First-principles data

Compound & Symmetry & Method & Lead of parallel spins with both orders on one structure [meV per magnetic atom] & Change of the lead of parallel spins for each 1% more volume [meV per magnetic atom] & Excess volume of parallel spins over the opposed order [%] & Size of the moments with parallel spins over that in the opposed order \\
\hline
TiTaCo4Al2 & R-3m & r2SCAN & 53.2 & -2.33 & -0.75 & 0.95 \\